Computed values

SrH2 (space group Fm-3m) by HSEsol => net spin moment 0.00 μ_B/atom
lithium selenide (space group P4/nmm, tetragonal) by r²SCAN => calculated E_g^dir 3.74 eV